Computed values

[r2SCAN + spin-orbit coupling] ordered MgTe0.75S0.25 in Pmn21: VB spin splitting = 0.00 meV, linear-in-k valence-band spin-splitting parameter = 0.14 eV Å, conduction-band spin splitting = 0.00 meV
[r2SCAN + spin-orbit coupling] Ag2ZnC2O6 in C2/m: VB spin splitting = 0.00 meV, linear-in-k valence-band spin-splitting parameter = 0.00 eV Å, conduction-band spin splitting = 0.00 meV, conduction-band spin-splitting coefficient α = 0.00 eV Å
[r2SCAN + spin-orbit coupling] Rb3NaV2O7 in C2/m: VB spin splitting = 0.00 meV, linear-in-k valence-band spin-splitting parameter = 0.00 eV Å, conduction-band spin splitting = 0.00 meV, conduction-band spin-splitting coefficient α = 0.00 eV Å
[r2SCAN + spin-orbit coupling] Bi14O34S5 in C2: VB spin splitting = 29 meV, conduction-band spin splitting = 70 meV, conduction-band spin-splitting coefficient α = 0.38 eV Å
[r2SCAN + spin-orbit coupling] Cs2Sr2BiAs in P4mm: VB spin splitting = 0.00 meV, conduction-band spin splitting = 0.00 meV, conduction-band spin-splitting coefficient α = 0.15 eV Å
[r2SCAN + spin-orbit coupling] Ba3Ga2Ge4O14 in P321: VB spin splitting = 14 meV, conduction-band spin splitting = 0.00 meV
[r2SCAN + spin-orbit coupling] YLi2KCl6 in R3: VB spin splitting = 20 meV, conduction-band spin splitting = 17 meV, conduction-band spin-splitting coefficient α = 0.10 eV Å
[r2SCAN + spin-orbit coupling] HfNaRbF6 in P-31c: VB spin splitting = 0.00 meV, linear-in-k valence-band spin-splitting parameter = 0.00 eV Å, conduction-band spin splitting = 0.00 meV, conduction-band spin-splitting coefficient α = 0.00 eV Å